Ni2 O4 Pt1 (Cmmm, #65) by r²SCAN+U -> E_f -0.99 eV/atom
Ag1 La4 Pt3 (Pmm2, #25) by r2SCAN meta-GGA -> λ_dip (reflectance) 510 nm, reflectance at the dip 40 %